Computed values

## Nb₂GaAgS₅ [P2₁/m]
r2SCAN+rVV10 results
volume of the unit cell: 355.5 Å³
number of atoms in the cell: 18